DFT (PBEsol) predicts that RhNb₅Ta₆ in Immm has a unit cell volume of 411.8 Å³ and a number of atoms in the cell of 24.

r2SCAN+rVV10 gives Bi₄SnBa₂ in I4/mmm a unit cell volume of 508.3 Å³, a number of atoms in the cell of 14 and a volume per atom of 36.31 Å³.

r2SCAN meta-GGA gives CoNiZnSn in F-43m a unit cell volume (16 atoms) of 216.6 Å³.

r2SCAN meta-GGA gives TaZrSi in P6̄2m a unit cell volume (9 atoms) of 161.2 Å³ and a volume per atom of 17.91 Å³.

DFT (PBEsol) gives InAl3P4 in P-43m a unit cell volume of 172.5 Å³ and a number of atoms in the cell of 8.

r2SCAN+rVV10 predicts that Zn₂GeSiP₄ in I4̄ has a unit cell volume of 307.7 Å³ and a number of formula units Z of 2.

DFT (PBEsol) gives Mo₂VS₄ in C2/m (remark: not the ground state) a unit cell volume of 214.2 Å³, a number of atoms in the cell of 14 and a volume per atom of 15.30 Å³.

r2SCAN+D3(BJ) predicts that C8H6N2O2Te4 in P-1 has a unit cell volume (Z = 1) of 321.4 Å³ and a volume per atom of 14.61 Å³.

HSE06 hybrid DFT predicts that strontium disulfide in I4/mcm has a unit cell volume of 287.6 Å³ and a number of atoms in the cell of 12.

rigid-ion Morse (force field) predicts that ordered Sn₀.₂₅Ge₀.₂₅Si₀.₅O₂ in I4̄m2 has a unit cell volume (24 atoms) of 244.5 Å³ and a volume per atom of 10.19 Å³.

MACE-MPA-0 (machine-learned potential) gives NiLa₂As₂ in I4/mmm a unit cell volume (10 atoms) of 259.5 Å³.

r2SCAN meta-GGA gives spinel manganese thiochromite in Fd3̄m a unit cell volume (56 atoms) of 1032 Å³.

WC gives Mg6Te5Se in C2/m a unit cell volume (24 atoms) of 608.2 Å³.

r2SCAN+D4 gives ScY₂C₂ in P3̄m1 a unit cell volume (Z = 1) of 96.45 Å³.

optB88-vdW gives In3Ga2PAs4 in Imm2 a unit cell volume of 529.2 Å³, a number of formula units Z of 2 and a volume per atom of 26.46 Å³.

r2SCAN+rVV10 gives ordered CdTe₀.₈Se₀.₂ in P3m1 a unit cell volume (20 atoms) of 666.8 Å³.

MACE-MPA-0 (machine-learned potential) predicts that delta-Al₃Pd₂ in P3̄m1 has a unit cell volume (5 atoms) of 80.92 Å³.

N12 gives Au₂CsAs in Cmcm a unit cell volume (Z = 4) of 543.5 Å³.

MACE-MPA-0 (machine-learned potential) predicts that NiAgMn₆ in P4/mmm has a unit cell volume of 105.0 Å³ and a number of formula units Z of 1.

SevenNet-l3i5 (machine-learned potential) gives ordered BaMg₀.₇₅Zn₀.₂₅Ge in I4̄2m a unit cell volume (24 atoms) of 702.9 Å³.

optB86b-vdW gives hexagonal close-packed palladium a unit cell volume (2 atoms) of 29.91 Å³.

DFT (PBEsol) gives PtRhTi₂Ge₂ in P6̄m2 a unit cell volume (Z = 1) of 88.20 Å³.

r2SCAN meta-GGA gives Pd₈Pu in I4/mmm a unit cell volume of 288.2 Å³, a number of atoms in the cell of 18 and a volume per atom of 16.01 Å³.

MS1 gives ScKTe₂ in R3̄m a unit cell volume (hexagonal axes, 12 atoms) of 400.2 Å³.

SevenNet-0 (machine-learned potential) gives L21 AlRu₂Nb a unit cell volume of 238.5 Å³, a number of atoms in the cell of 16 and a volume per atom of 14.91 Å³.

r2SCAN meta-GGA gives CuHf₄Si₄ in C2/m a unit cell volume (36 atoms) of 585.7 Å³.

r2SCAN meta-GGA predicts that GaZrSc₂ in P4/mmm has a unit cell volume of 83.84 Å³ and a number of formula units Z of 1.

r2SCAN meta-GGA gives PdNb₂Ta₈ in C2/m a unit cell volume of 390.1 Å³ and a number of atoms in the cell of 22.

r2SCAN meta-GGA predicts that BiRhLu in P6̄2m has a unit cell volume of 192.9 Å³ and a number of atoms in the cell of 9.

PET-OMat-S (machine-learned potential) predicts that Zn₄Ir₃ in R3̄m has a unit cell volume (hexagonal axes, 21 atoms) of 321.3 Å³.

PET-MAD-S 1.6 (machine-learned potential) predicts that ordered BiSc₀.₅In₁.₅N₃ in C2 has a unit cell volume (24 atoms) of 330.4 Å³.

r2SCAN meta-GGA predicts that Li2CaSiO4 in I-42m has a unit cell volume (Z = 2) of 163.4 Å³.